Calculated properties

formula; space group; functional; result
PdSiGe2P2; P1; BEEF-vdW; "cell volume V (12 atoms) 226.8 Å³; volume per atom 18.90 Å³"
CuReO4 (copper(I) perrhenate); I-4, #82; r2SCAN; "cell volume V (Z = 2) 273.0 Å³; volume per atom 22.75 Å³"
In3AlP4 (indium aluminum phosphide); I-42m, #121; LDA; "cell volume V 373.8 Å³; number of formula units Z 2; volume per atom 23.36 Å³"
PdBi2MnO6 (palladium bismuth manganese oxide); C2/c, #15; PBE+U; "cell volume 533.6 Å³; number of formula units Z 4"